Calculated properties

InGaSe3 (space group P61); r2SCAN+rVV10; K/G: 1.85; longitudinal speed of sound: 3.30 km s⁻¹; shear-wave speed cs: 1.85 km s⁻¹; Debye sound velocity vD: 2.06 km s⁻¹; Debye temp.: 205 K; minimum phonon thermal conductivity: 0.44 W/(m K)
La3CoSi3 (space group C2/m); r²SCAN (remark: metallic, and in good metals electrons carry most of the heat); K/G: 1.61; longitudinal speed of sound: 4.49 km s⁻¹; shear-wave speed cs: 2.62 km s⁻¹; Debye sound velocity vD: 2.90 km s⁻¹; Debye temp.: 302 K; minimum phonon thermal conductivity: 0.66 W/(m K)
Th3Au4 (space group R-3); r²SCAN (remark: metallic, and in good metals electrons carry most of the heat); K/G: 5.26; longitudinal speed of sound: 3.09 km s⁻¹; shear-wave speed cs: 1.20 km s⁻¹; Debye sound velocity vD: 1.36 km s⁻¹; Debye temp.: 139 K; minimum phonon thermal conductivity: 0.36 W/(m K)
ZnReF6 (space group R-3); r²SCAN; K/G: 1.19; longitudinal speed of sound: 3.24 km s⁻¹; shear-wave speed cs: 2.04 km s⁻¹; Debye sound velocity vD: 2.25 km s⁻¹; Debye temp.: 285 K; minimum phonon thermal conductivity: 0.74 W/(m K)